Computed values

crystal, symmetry, system, theory, G₀W₀(HSE06) fundamental gap [eV], minimum spin-conserving direct band gap (HSE06+G0W0) [eV], spin splitting of the conduction band edge (HSE06+G0W0) [eV], VBM exchange splitting ΔEex (G₀W₀/HSE06) [eV]
GeVO3, R-3, start: HSE06, G0W0 from HSE06, 3.08, 3.23, 0.00, 0.00